Simulation summary

Ga8 Pt6 Si1 [R3̄] by PBEsol+SOC => unit-cell volume (hexagonal axes) 724.7 Å³, number of formula units Z 3
Hg5Se2Te3 [R3m] by Stillinger-Weber (force field) => cell volume (hexagonal axes) 941.9 Å³, number of atoms in the cell 30
La1 Mg1 Mo1 Na1 O6 [F4̄3m] by vdW-DF-cx => volume of the conventional unit cell (Z = 4) 481.0 Å³
Ge3 H1 Mg5 [I4/mcm] by PET-OMAD-S (machine-learned potential) => unit-cell volume 625.5 Å³, number of formula units Z 4
La2 Ni1 Si6 [Amm2] by GGA-PBE => volume of the unit cell (18 atoms) 356.0 Å³, volume per atom 19.78 Å³
Al1 Bi2 Fe1 O6 [R3] by GGA-PBEsol => conventional cell volume (hexagonal axes) 351.8 Å³, number of formula units Z 3
Cu5 In1 Se8 Si2 [P1] by HSEsol => unit cell volume (48 atoms) 1019 Å³
delafossite CuFeO₂ by r2SCAN+U => unit cell volume (hexagonal axes, Z = 3) 137.0 Å³
Co5 Cr1 [Amm2] by r2SCAN meta-GGA => unit cell volume 130.3 Å³, number of formula units Z 2
Al2 Ga2 Sr1 [P3̄m1] by PET-MAD-S 1.6 (machine-learned potential) => cell volume V (5 atoms) 119.8 Å³
Mo [Im-3m] by rev-vdW-DF2 => cell volume (2 atoms) 31.10 Å³
C1 Er6 Mn23 [Fm3̄m] by GGA-PBE => unit cell volume 1723 Å³, number of formula units Z 4
Ca2 O4 Ti1 [I4/mmm] by r2SCAN+rVV10 => cell volume 171.6 Å³, number of formula units Z 2
Mn5 O12 V4 [C2/c] by r2SCAN+U => cell volume V (84 atoms) 935.8 Å³, volume per atom 11.14 Å³
Bi1 Cu2 La1 O2 Te2 [Cmm2] by SevenNet-0 (machine-learned potential) => volume of the conventional unit cell 985.8 Å³, number of formula units Z 6, volume per atom 20.54 Å³
hexagonal-diamond Ge [P63/mmc] by Tersoff (force field) => cell volume V 90.51 Å³, number of atoms in the cell 4, volume per atom 22.63 Å³
Y6In2CO [Fm-3m] by r2SCAN meta-GGA => conventional cell volume 907.6 Å³, number of formula units Z 4
Ge1 Mg2 [P4/nmm] by GGA-PBEsol => conventional cell volume (Z = 2) 121.5 Å³, volume per atom 20.25 Å³
Ag1 Cu3 Ge8 Hf4 [I4̄2m] by r2SCAN meta-GGA => cell volume V 527.3 Å³, number of atoms in the cell 32, volume per atom 16.48 Å³
Al3 B5 N5 P3 [P3m1] by rev-vdW-DF2 => unit-cell volume 169.2 Å³, number of formula units Z 1
Bi1 O5 Rh2 [Cmcm] by r2SCAN meta-GGA => volume of the conventional unit cell (32 atoms) 387.8 Å³
Ru5Ir3 [Pmm2] by r2SCAN meta-GGA => conventional cell volume (Z = 1) 110.1 Å³
Be2 Cd3 Hg3 S12 Zn4 [Cm] by GGA-PBE => volume of the conventional unit cell 1059 Å³, number of formula units Z 2
Cu1 O2 Sc1 [C2/m] by GGA-PBEsol => cell volume V (Z = 2) 100.8 Å³, volume per atom 12.61 Å³
Gd1 H3 [P6₃/mmc] by GGA-PBEsol => unit cell volume 77.17 Å³, number of atoms in the cell 8, volume per atom 9.646 Å³
C1 N5 Ta6 [Amm2] by N12 => volume of the unit cell 268.1 Å³, number of atoms in the cell 24, volume per atom 11.17 Å³
CaHgO2 [R-3m] by r2SCAN meta-GGA => unit cell volume (hexagonal axes) 206.9 Å³, number of atoms in the cell 12
Al2 K1 Na1 Si2 [P4mm] by PET-OMat-S (machine-learned potential) => cell volume V (6 atoms) 143.5 Å³
CdCl2 [R-3m] by MACE-MPA-0+D3(BJ) (machine-learned potential) => unit cell volume (hexagonal axes, Z = 3) 222.7 Å³, volume per atom 24.74 Å³
Mg4Zn3O7 [P63] by r2SCAN meta-GGA => volume of the unit cell (Z = 2) 330.7 Å³
Ga1 In1 P1 Sb1 [Pmm2] by rev-vdW-DF2 => cell volume (4 atoms) 112.8 Å³
As4 Cd1 Ga4 Te1 [R3m] by optB88-vdW => volume of the unit cell (hexagonal axes, Z = 3) 789.6 Å³